Simulation summary

Cu2SnTe3 (space group Imm2), +3% biaxial strain in the (010) plane, other dimensions held by PET-OMAD-S (machine-learned potential) -> total energy per atom referenced to zero strain 17.11 meV/atom, direction-averaged in-plane stress σip (positive for tension) 3.040 GPa
CsNdS2 (space group P6_3/mmc, #194), +3% biaxial strain in the (0001) plane, other dimensions held by CHGNet 0.3.0 (machine-learned potential) -> total energy per atom referenced to zero strain 12.16 meV/atom, direction-averaged in-plane stress σip (positive for tension) 1.980 GPa
Y2Ge2O7 (space group C2/m, #12), +2% biaxial strain in the (001) plane, other dimensions held by DFT (LDA) -> total energy per atom referenced to zero strain 10.62 meV/atom, direction-averaged in-plane stress σip (positive for tension) 6.104 GPa
Fr2AsCl5 (space group I4mm, #107), +0.75% biaxial strain in the (001) plane by DFT-PBEsol -> total energy per atom referenced to zero strain 0.184 meV/atom, direction-averaged in-plane stress σip (positive for tension) 0.105 GPa
rock-salt PbSe (space group Fm-3m), -3.6% uniaxial strain along [111] by DFT-r2SCAN -> total energy per atom referenced to zero strain 5.707 meV/atom, σ (uniaxial, tension positive) -1.657 GPa
hexagonal ZrRuP, +0.5% biaxial strain in the (11-20) plane by PET-OMAD-S (machine-learned potential) -> total energy per atom referenced to zero strain 0.793 meV/atom, direction-averaged in-plane stress σip (positive for tension) 1.745 GPa
ScAl2CNO (space group R-3m), +3% uniaxial strain along [11-20], other dimensions held by SevenNet-l3i5+D3(BJ) (machine-learned potential) -> total energy per atom referenced to zero strain 9.871 meV/atom, σ (uniaxial, tension positive) 9.350 GPa
ThTeF2 (space group Pmmn), -1.6% uniaxial strain along [001] by DFT-r2SCAN -> total energy per atom referenced to zero strain 1.312 meV/atom, σ (uniaxial, tension positive) -1.348 GPa
Co2NiAg3 (space group P3m1, #156), +1% biaxial strain in the (0001) plane by MACE-MPA-0 (machine-learned potential) -> total energy per atom referenced to zero strain 2.414 meV/atom, direction-averaged in-plane stress σip (positive for tension) 2.551 GPa
Bi3SbSe2Te4 (space group Pm, #6), -1% biaxial strain in the (010) plane by rev-vdW-DF2 -> total energy per atom referenced to zero strain 1.401 meV/atom, direction-averaged in-plane stress σip (positive for tension) -0.689 GPa
Ba4BiAsO8 (space group Cmmm), -1.5% uniaxial strain along [100] by r2SCAN-L -> total energy per atom referenced to zero strain 1.712 meV/atom, σ (uniaxial, tension positive) -1.954 GPa
In3Ga3NP4As (space group P1), +1.5% biaxial strain in the (010) plane by r2SCAN+D4 -> total energy per atom referenced to zero strain 4.686 meV/atom, direction-averaged in-plane stress σip (positive for tension) 2.334 GPa
ordered BaS0.25Se0.75 (space group Cmmm, #65), -2.4% biaxial strain in the (100) plane by PET-OMAD-S+D3(BJ) (machine-learned potential) -> total energy per atom referenced to zero strain 10.20 meV/atom, direction-averaged in-plane stress σip (positive for tension) -2.137 GPa
Cd2Hg3S3Se2 (space group Imm2), +2.4% biaxial strain in the (001) plane by r2SCAN+D3(BJ) -> total energy per atom referenced to zero strain 3.513 meV/atom, direction-averaged in-plane stress σip (positive for tension) 0.866 GPa
3R-MoSe2 (space group R3m, #160), -1.2% biaxial strain in the (0001) plane by rev-vdW-DF2 -> total energy per atom referenced to zero strain 4.167 meV/atom, direction-averaged in-plane stress σip (positive for tension) -2.621 GPa
In3Ga3P2As4 (space group P3m1, #156), +2.4% biaxial strain in the (11-20) plane by DFT-PBEsol -> total energy per atom referenced to zero strain 10.52 meV/atom, direction-averaged in-plane stress σip (positive for tension) 2.955 GPa
MnAl (space group Pm-3m), -1.6% biaxial strain in the (110) plane by DFT-HSE06 (remark: doubtful) -> total energy per atom referenced to zero strain 6.447 meV/atom
Ca3Cu2Zn2P4 (space group P-3m1, #164), -4.5% uniaxial strain along [0001] by WC -> total energy per atom referenced to zero strain 12.13 meV/atom, σ (uniaxial, tension positive) -4.693 GPa
KN3 (space group R-3m), +6.75% shear strain between [1-100] and [11-20] by PET-OMat-S+D3(BJ) (machine-learned potential) -> total energy per atom referenced to zero strain 1.543 meV/atom, σ_shear 0.330 GPa
LuAu2 (space group P6/mmm, #191), +3.6% uniaxial strain along [0001], other dimensions held by WC (remark: doubtful) -> total energy per atom referenced to zero strain 9.770 meV/atom
GaO (space group Immm, #71), +4.5% biaxial strain in the (001) plane by DFT-PBEsol -> total energy per atom referenced to zero strain 35.85 meV/atom, direction-averaged in-plane stress σip (positive for tension) 9.540 GPa
InAl2GaSb3As (space group Pm, #6), +2% biaxial strain in the (001) plane, other dimensions held by DFT-r2SCAN -> total energy per atom referenced to zero strain 8.963 meV/atom, direction-averaged in-plane stress σip (positive for tension) 2.385 GPa
AuGaTe2 (space group P1, #1), -1% biaxial strain in the (001) plane by rVV10 -> total energy per atom referenced to zero strain 1.242 meV/atom, direction-averaged in-plane stress σip (positive for tension) -0.662 GPa
LaAlF6 (space group Fm-3m, #225), +2% uniaxial strain along [110], other dimensions held by DFT-r2SCAN -> total energy per atom referenced to zero strain 2.844 meV/atom, σ (uniaxial, tension positive) 2.535 GPa